Computed values

Sn5O6 (P21/c) by r2SCAN+rVV10 => heat capacity C$_v$ at 50 K 58 J/(mol K), heat capacity C$_v$ at 100 K 118 J/(mol K), heat capacity C$_v$ at 200 K 187 J/(mol K), heat capacity C$_v$ at 298 K 223 J/(mol K), heat capacity C$_v$ at 600 K 258 J/(mol K), heat capacity C$_v$ at 1000 K 268 J/(mol K)
barium gallium aluminum sulfide (BaGaAlS$_4$) (P4/nbm, no. 125) by r2SCAN+rVV10 => heat capacity C$_v$ at 50 K 42.7 J/(mol K), heat capacity C$_v$ at 100 K 88.2 J/(mol K), heat capacity C$_v$ at 200 K 136.5 J/(mol K), heat capacity C$_v$ at 298 K 154.7 J/(mol K), heat capacity C$_v$ at 600 K 168.7 J/(mol K), heat capacity C$_v$ at 1000 K 172.2 J/(mol K)
cubic Laves phase Ir$_2$La by DFT-r2SCAN => heat capacity C$_v$ at 50 K 37.5 J/(mol K), heat capacity C$_v$ at 100 K 60.9 J/(mol K), heat capacity C$_v$ at 200 K 70.8 J/(mol K), heat capacity C$_v$ at 298 K 72.9 J/(mol K), heat capacity C$_v$ at 600 K 74.4 J/(mol K), heat capacity C$_v$ at 1000 K 74.7 J/(mol K)
AsFeO$_4$ (Imma, no. 74) by r2SCAN+U => heat capacity C$_v$ at 50 K 13.8 J/(mol K), heat capacity C$_v$ at 100 K 43.2 J/(mol K), heat capacity C$_v$ at 200 K 84.6 J/(mol K), heat capacity C$_v$ at 298 K 108.0 J/(mol K), heat capacity C$_v$ at 600 K 135.6 J/(mol K), heat capacity C$_v$ at 1000 K 144.0 J/(mol K) [experiment: AsFeO4 (phase not stated): heat capacity 117.05 J/(mol K) (298 K)]
GeSe$_2$ (Fdd2, no. 43) by r2SCAN+rVV10 => heat capacity C$_v$ at 50 K 29.1 J/(mol K), heat capacity C$_v$ at 100 K 48.6 J/(mol K), heat capacity C$_v$ at 200 K 65.1 J/(mol K), heat capacity C$_v$ at 298 K 70.2 J/(mol K), heat capacity C$_v$ at 600 K 73.5 J/(mol K), heat capacity C$_v$ at 1000 K 74.4 J/(mol K) [experiment: GeSe2 (phase not stated): heat capacity 17.007 cal/(mol K) (298 K)]
Gd2S3-type Sc2O3 (Pnma) by DFT-r2SCAN => heat capacity C$_v$ at 50 K 7.5 J/(mol K), heat capacity C$_v$ at 100 K 30.5 J/(mol K), heat capacity C$_v$ at 200 K 73.0 J/(mol K), heat capacity C$_v$ at 298 K 95.0 J/(mol K), heat capacity C$_v$ at 600 K 116.0 J/(mol K), heat capacity C$_v$ at 1000 K 121.5 J/(mol K) [experiment: Sc2O3 (Mn2O3 type, Ia-3): heat capacity 94.2 J/(mol K) (298 K)]
gadolinium scandium oxide (Gd$_3$ScO$_6$) (Cmc2$_1$, no. 36) by DFT-r2SCAN => heat capacity C$_v$ at 50 K 37 J/(mol K), heat capacity C$_v$ at 100 K 91 J/(mol K), heat capacity C$_v$ at 200 K 167 J/(mol K), heat capacity C$_v$ at 298 K 203 J/(mol K), heat capacity C$_v$ at 600 K 236 J/(mol K), heat capacity C$_v$ at 1000 K 244 J/(mol K)
6H-Ba$_3$CoO$_9$Sb$_2$ by r2SCAN+U => heat capacity C$_v$ at 50 K 74 J/(mol K), heat capacity C$_v$ at 100 K 160 J/(mol K), heat capacity C$_v$ at 200 K 258 J/(mol K), heat capacity C$_v$ at 298 K 304 J/(mol K), heat capacity C$_v$ at 600 K 352 J/(mol K), heat capacity C$_v$ at 1000 K 366 J/(mol K)
CaFe$_4$Al$_8$ intermetallic (I4/mmm, no. 139) by DFT-r2SCAN => heat capacity C$_v$ at 50 K 30 J/(mol K), heat capacity C$_v$ at 100 K 133 J/(mol K), heat capacity C$_v$ at 200 K 248 J/(mol K), heat capacity C$_v$ at 298 K 286 J/(mol K), heat capacity C$_v$ at 600 K 315 J/(mol K), heat capacity C$_v$ at 1000 K 321 J/(mol K)
CuV2F12 (P-1) by r2SCAN+rVV10 => heat capacity C$_v$ at 50 K 64 J/(mol K), heat capacity C$_v$ at 100 K 146 J/(mol K), heat capacity C$_v$ at 200 K 246 J/(mol K), heat capacity C$_v$ at 298 K 296 J/(mol K), heat capacity C$_v$ at 600 K 350 J/(mol K), heat capacity C$_v$ at 1000 K 364 J/(mol K)
strontium silver selenide (SrAg$_2$Se$_2$) (P$\bar{3}$m1, no. 164) by r2SCAN+rVV10 => heat capacity C$_v$ at 50 K 66.0 J/(mol K), heat capacity C$_v$ at 100 K 102.0 J/(mol K), heat capacity C$_v$ at 200 K 118.0 J/(mol K), heat capacity C$_v$ at 298 K 121.5 J/(mol K), heat capacity C$_v$ at 600 K 124.0 J/(mol K), heat capacity C$_v$ at 1000 K 124.5 J/(mol K)
Sb$_8$Te$_9$ (R$\bar{3}$m, no. 166) by r2SCAN+rVV10 => heat capacity C$_v$ at 50 K 252 J/(mol K), heat capacity C$_v$ at 100 K 364 J/(mol K), heat capacity C$_v$ at 200 K 408 J/(mol K), heat capacity C$_v$ at 298 K 416 J/(mol K), heat capacity C$_v$ at 600 K 422 J/(mol K), heat capacity C$_v$ at 1000 K 423 J/(mol K)